Computed values

When BO3RbSr in P6_3/mmc is calculated with hybrid DFT (HSE06), the calculated smallest valence-to-conduction band separation at the same k-point is 4.84 eV and the calculated Eg (with SOC) is 4.84 eV.

When Sr2FeWO6 in P-1 is calculated with hybrid DFT (HSE06), the calculated smallest valence-to-conduction band separation at the same k-point is 2.13 eV and the calculated Eg (with SOC) is 2.02 eV.

When C6H8N2O2S in P-1 is calculated with r²SCAN+rVV10, the calculated smallest valence-to-conduction band separation at the same k-point is 2.79 eV.

We ran hybrid DFT (HSE06) on LiPdCrO4 in Imma and found that its calculated smallest valence-to-conduction band separation at the same k-point is 2.34 eV.

When indium(III) nitride (InN) is calculated with r²SCAN+rVV10, the calculated smallest valence-to-conduction band separation at the same k-point is 0.06 eV. In experiments on InN (P63mc), the band gap is 0.7 eV (300 K, direct).

We ran r²SCAN+rVV10 on CO4Ti in Pnma and found that its calculated smallest valence-to-conduction band separation at the same k-point is 2.60 eV.

When C14H19N3 in P21 is calculated with r²SCAN+rVV10, the calculated smallest valence-to-conduction band separation at the same k-point is 3.31 eV.

When Y4AlSiO8N in P21/c is calculated with DFT (r2SCAN), the calculated smallest valence-to-conduction band separation at the same k-point is 4.49 eV.

When Ba2Cu3LiO6 in Fmmm is calculated with DFT (r2SCAN), the calculated smallest valence-to-conduction band separation at the same k-point is 0.51 eV.

We ran hybrid DFT (HSE06) on Mg4MnN4 in P-1 and found that its calculated smallest valence-to-conduction band separation at the same k-point is 1.52 eV.

We ran hybrid DFT (HSE06) on Ag2HgSe3SiTe in P1 and found that its calculated smallest valence-to-conduction band separation at the same k-point is 1.58 eV.

When O8PaScTi2 in I-4 is calculated with hybrid DFT (HSE06), the calculated smallest valence-to-conduction band separation at the same k-point is 4.61 eV, the calculated Eg (with SOC) is 4.35 eV and the calculated minimum vertical band gap in the presence of SOC is 4.41 eV.